Formula & Space group & Case & Theory & Remark & Result \\
\hline
ordered ScBr0.5Cl1.5 & C2/m, No. 12 & - & HSE06 & - & largest unsigned sphere-projected magnetic moment among scandium sites 0.54 μ_B \\
BaCrRuH7 & P42/mmc, No. 131 & - & r2SCAN & not an altermagnet & current spin polarization along the optimal direction 0.00 %; maximum altermagnetic spin splitting 0.00 eV; average altermagnetic spin splitting 0.000 eV \\
CZSiS & Pmn21, No. 31 & point defect V_{Zn} & r2SCAN with HSE06 band edges & further charges may be stable & transition level ε(2-/-) measured from the VBM 0.44 eV; transition level ε(2-/-) measured down from the CBM 2.23 eV \\
NaPbMnO4 & Imma & - & r2SCAN+U & - & E above hull 102 meV/atom; D_calc 6.17 g/cm³; heat of formation with spin-orbit effects included -1.554 eV per atom \\